GaIn3Sb4 (space group I-42m); G0W0@HSE06 with spin-orbit coupling; signed inversion gap at the G0W0 level (negative when bands are inverted) 0.20 eV; G0W0 class margin 0.20 eV; lasting inversion energy from one-shot GW 0.20 eV